Computed values

Ba3In2O6 (001)/NaBr (100) interface, coincidence cell 2
functional: r2SCAN+rVV10 with HSE06 band edges
valence offset (film less substrate): 0.932 eV
conduction offset (film less substrate): -2.29 eV

I-42d ZnSnP2(110) on F-43m DyNiSb(110)
functional: r2SCAN+rVV10 with HSE06 band edges
remark: 4f levels left out
valence offset (film less substrate): -0.49 eV
conduction offset (film less substrate): 0.79 eV

ScAlN2 (010) [wurtzite (10-10)]/PbTe (100) interface
functional: r2SCAN+rVV10 with HSE06 band edges
valence offset (film less substrate): -1.14 eV

GeAsSe (001)/HgI2 (001) interface
functional: r2SCAN+rVV10 with HSE06 band edges
valence offset (film less substrate): 0.24 eV
conduction offset (film less substrate): 0.74 eV

Fm-3m NaI(110) on Immm Sr2PdO3(001)
functional: r2SCAN+rVV10 with HSE06 band edges
valence offset (film less substrate): -1.13 eV
conduction offset (film less substrate): 1.31 eV

Th3P4 (100)/CuAlTe2 (001) interface, coincidence cell 2
functional: r2SCAN+rVV10 with HSE06 band edges
valence offset (film less substrate): -0.337 eV
conduction offset (film less substrate): -1.90 eV

AlInN2 (010) [wurtzite (10-10)]/TmN (100) interface
functional: r2SCAN+rVV10 with HSE06 band edges
remark: 4f levels left out
valence offset (film less substrate): -1.44 eV
conduction offset (film less substrate): 0.14 eV

BaTe2 (100)/hexagonal MoTe2 (0001) interface
functional: r2SCAN+rVV10 with HSE06 band edges
valence offset (film less substrate): 0.75 eV
conduction offset (film less substrate): 0.62 eV

CuAlSe2 (103)/AlGa3N4 (010) [wurtzite (11-20)] interface
functional: r2SCAN+rVV10 with HSE06 band edges
valence offset (film less substrate): 1.49 eV
conduction offset (film less substrate): 0.0634 eV

KYS2 (0001)/Si (110) interface, coincidence cell 2
functional: r2SCAN+rVV10 with HSE06 band edges
valence offset (film less substrate): 0.0834 eV
conduction offset (film less substrate): 2.22 eV

C2/c BiO2(100) on Cmc21 Rb2S3(010)
functional: r2SCAN+rVV10 with HSE06 band edges
valence offset (film less substrate): -1.52 eV
conduction offset (film less substrate): -1.61 eV

SiGe (110)/cubic ZnS (110) interface
functional: r2SCAN+rVV10 with HSE06 band edges
remark: not checked against measurements
valence offset (film less substrate): 2.25 eV